crystal  space group  functional  result
LiCrAmF6  P21/c  HSE  computed E_g^dir 0.46 eV
monoclinic BaIn2O4  P2_1/m  r²SCAN  E_above_hull 0.0 meV per atom; cohesive energy E_c 4.77 eV per atom; theoretical density 6.50 g/cc